{"compound": "Hg₈SeS₃Te₄", "space_group": "C2", "method": "r2SCAN", "formation energy [eV/atom]": -0.19}
{"compound": "NaBaSn2", "space_group": "Pnma", "method": "r2SCAN+rVV10", "net magnetic moment [μB/atom]": 0.00}
{"compound": "Rb₂MnBr₄", "space_group": "I4/mmm", "method": "PBEsol", "remark": "not the ground state", "shear modulus (Hill average) [GPa]": 7.91, "Young's modulus (Hill average) [GPa]": 20.84, "elastic constant C11 [GPa]": 36.08, "elastic constant C12 [GPa]": 8.58, "elastic constant C13 [GPa]": 11.87, "elastic constant C33 [GPa]": 35.44}
{"compound": "hexagonal-diamond Ge", "space_group": "P63/mmc", "system": "interstitial H, in the growth that favours it most", "method": "r2SCAN with HSE06 band edges", "remark": "further charges may be stable", "formation energy with Fermi level at valence band top (charge +1) [eV]": 2.17, "formation energy with Fermi level at valence band top (charge -1) [eV]": 2.33}